Task: estimate the r2SCAN result for tetragonal AuBaSn3 in I4mm.
Answer: incompressibility 56 GPa

Task: estimate the r2SCAN result for orthorhombic AlBiS5Sr2 in Cmc2_1 (temperature: 600 K).
Answer: median mean free path (MFP) of heat-conducting phonons 6.5 nm, median vg (heat carriers) 1.9 km s⁻¹ and thermal-conductivity-weighted median phonon lifetime 3.5 ps

Task: estimate the r2SCAN+rVV10 result for C11b TaNi2 (110) on top of body-centered cubic Nb (110).
Answer: work of separation 4.54 J/m2, shortest distance across the interface 2.62 Å and contact potential difference 0.15 eV

Task: estimate the r2SCAN+rVV10 with HSE06 band edges result for interstitial Sb in GaAl2Sb3 in Cc (in the growth that favours it most).
Answer: energy of formation for net charge +1 with the electron chemical potential at the VBM 3.29 eV, energy of formation for net charge 0 with the electron chemical potential at the VBM 3.58 eV, energy of formation for net charge -1 with the electron chemical potential at the VBM 4.19 eV and energy of formation for net charge -2 with the electron chemical potential at the VBM 6.33 eV

Task: estimate the r2SCAN result for hexagonal InMg2Ni3 in P6_3/mmc.
Answer: ρλ product along the least favorable axis 17.8 ×10⁻¹⁶ Ω m²

Q: What does r2SCAN+SOC give for monoclinic Cs2S6Sc2Zr in C2/m?
A: The spin splitting ΔEVB is 0.00 meV, the VB spin-splitting coefficient α is 0.00 eV Å, the spin-splitting energy ΔE (CB) is 0.00 meV and the conduction-band spin-splitting constant α is 0.00 eV Å.

Task: estimate the r2SCAN+rVV10 result for trigonal BrIrLa in P-3m1.
Answer: volume-normalized absorption cross section of a small nanosphere in water (400–700 nm) 11 μm²/μm³ and volume-normalized absorption cross section of a small nanosphere in water (700–1350 nm) 3.3 μm²/μm³

Q: What does PBEsol+SOC give for monoclinic FeI4Li in P2/m?
A: The density of states N(E) averaged over approximately EF ± 0.2 eV is 0.916 states/eV per atom, the maximum spin magnetic moment on a single atom is 3.503 μ_B and the maximum absolute local orbital moment is 0.182 μ_B.

In experiments on In2TiO5 (Pnma), the density is 6280 kg/m³, or 6.28 g/cm³.
Task: estimate the r2SCAN result for In2TiO5 in Pnma.
Answer: hull distance 0.0 meV per atom, crystal binding energy relative to isolated atoms 5.36 eV atom⁻¹ and density ρ 6.23 g cm⁻³

Q: What does r2SCAN+rVV10 shifted to the HSE06 gap give for RbCdNpTe3 in P21/m?
A: The calculated absorption edge offset above Eg is 0.03 eV, the photon energy hν at the 10 per micron onset of direct absorption is 2.12 eV, the α_dir(589 nm) is 8.6 per μm and the ideal PCE at 0.5 μm absorber thickness (direct transitions only) is 28.7 %.

Task: estimate the r2SCAN result for BaIr2Zn2B in P4/mmm.
Answer: lightness in the CIE L*a*b* color space 70, color coordinate a* 0.00, CIELAB yellow-blue coordinate b* -3 and chroma C* 3

Q: What does HSE06 give for tetragonal LiNaO4SiSr in I-4 (ε_biax = -1% in the (001) plane)?
A: The calculated smallest direct gap is 6.823 eV.